At the DFT-HSE06 level, FeNi (Pmma) shows a calculated band gap E<sub>g</sub> of 0.00 eV. According to DFT-HSE06, AgCuGa<sub>2</sub>W<sub>4</sub> (Pm) ((001) plane strained biaxially by +3%, remaining dimensions unchanged) has a calculated band gap E<sub>g</sub> of 0.00 eV. According to WC, wurtsalt ZnZrN2 (P3m1) (at 5 GPa) has a calculated band gap E<sub>g</sub> of 2.09 eV. At the DFT (LDA) level, In<sub>3</sub>Sb<sub>2</sub> (P-3m1) shows a calculated band gap E<sub>g</sub> of 0.00 eV. In the lab, S2Ti (P-3m1) shows a band gap of 0.2 eV (approximate, degenerate semiconductor). According to rev-vdW-DF2, S<sub>2</sub>Ti (R-3m) has a calculated band gap E<sub>g</sub> of 0.00 eV. According to DFT-HSE06, Co<sub>5</sub>Fe<sub>3</sub>Mn<sub>3</sub>Si<sub>5</sub> (R3m) has a calculated band gap E<sub>g</sub> of 0.00 eV. At the DFT-r2SCAN level, K4Ag2InAlAs4 (C2/m) shows a calculated band gap E<sub>g</sub> of 0.87 eV. According to DFT-HSE06, LaMgO<sub>6</sub>Re (P312) has a calculated band gap E<sub>g</sub> of 3.40 eV. At the r2SCAN+rVV10 level, Nb<sub>2</sub>Se<sub>8</sub>TaV (R3m) shows a calculated band gap E<sub>g</sub> of 0.00 eV. At the M06-SX level, MgO<sub>6</sub>WZn<sub>2</sub> (R3) shows a calculated band gap E<sub>g</sub> of 4.76 eV. According to DFT-HSE06, AcLaNa<sub>2</sub>Te<sub>4</sub> (P2/m) has a calculated band gap E<sub>g</sub> of 2.10 eV. At the DFT-HSE06 level, Al<sub>7</sub>GaO<sub>12</sub> (R-3) shows a calculated band gap E<sub>g</sub> of 7.41 eV.